DFT results

Cr4InSe8 in F-43m, cubic | r2SCAN | E_above_hull 0.0 meV/atom | cohesive energy 3.59 eV/atom | DOS at the Fermi level 0.61 per eV per atom | unrenormalized Sommerfeld coefficient γ0 18.6 mJ/(mol K²) | mass density 5.32 g/cc
amorphous Al2O3-HfO2-Nb2O5 (28.5 mol% Al2O3 and 17.5 mol% Nb2O5, balance HfO2) | r2SCAN+rVV10 (remark: a learned potential made the glass) | lattice vibrational entropy at room temperature 2.08 k_B per atom | phonon zero-point energy 77.1 meV/atom
ordered Cd0.75Zn0.25O in P-43m, cubic | r2SCAN | lattice vibrational entropy at 50 K 8.0 J/(mol K) | lattice vibrational entropy at 100 K 20.0 J/(mol K) | lattice vibrational entropy at 200 K 39.8 J/(mol K) | lattice vibrational entropy at 298 K 55.4 J/(mol K) | lattice vibrational entropy at 600 K 87.0 J/(mol K) | lattice vibrational entropy at 1000 K 111.8 J/(mol K)
PtLa2LiO6 in P21/c, monoclinic | r2SCAN | E_above_hull 0.0 meV/atom | cohesive energy 5.69 eV/atom | DOS at the Fermi level 0.35 per eV per atom | unrenormalized Sommerfeld coefficient γ0 8.2 mJ/(mol K²) | mass density 7.73 g/cc | SOC-corrected formation energy -2.487 eV/atom
Al3La5 in I4/mcm, tetragonal | r2SCAN | E_above_hull 43 meV/atom | cohesive energy 4.12 eV/atom | DOS at the Fermi level 0.97 per eV per atom | unrenormalized Sommerfeld coefficient γ0 18.32 mJ/(mol K²) | mass density 5.29 g/cc
V3TaP2 in I4mm, tetragonal | PBEsol+DMFT | γel 14.142 mJ/(mol K²)
Mn3Nb2Ti in P4/mmm, tetragonal, ε_[100] = +0.5%, uniaxial | PBEsol+DMFT | γel 20.844 mJ/(mol K²)
Al3AgY4 in P4/mmm, tetragonal | r2SCAN | E_above_hull 32 meV/atom | cohesive energy 4.17 eV/atom | DOS at the Fermi level 0.56 per eV per atom | unrenormalized Sommerfeld coefficient γ0 10.56 mJ/(mol K²) | mass density 4.79 g/cc
NiCrGe in P-62m, hexagonal | r2SCAN | E_above_hull 0.0 meV/atom | cohesive energy 4.23 eV/atom | DOS at the Fermi level 0.36 per eV per atom | unrenormalized Sommerfeld coefficient γ0 2.52 mJ/(mol K²) | mass density 7.60 g/cc
Ti2ON in P4/mmm, tetragonal | r2SCAN | E_above_hull 130 meV/atom | cohesive energy 6.49 eV/atom | DOS at the Fermi level 0.52 per eV per atom | unrenormalized Sommerfeld coefficient γ0 4.88 mJ/(mol K²) | mass density 5.46 g/cc
Ca2CrP3 in P-1, -3% biaxial strain in the (001) plane | PBEsol+DMFT | γel 8.592 mJ/(mol K²)
Pt4FeSr2Ge3 in P-4m2, tetragonal | r2SCAN | E_above_hull 42 meV/atom | cohesive energy 5.02 eV/atom | DOS at the Fermi level 0.51 per eV per atom | unrenormalized Sommerfeld coefficient γ0 12.0 mJ/(mol K²) | mass density 10.5 g/cc | SOC-corrected formation energy -0.735 eV/atom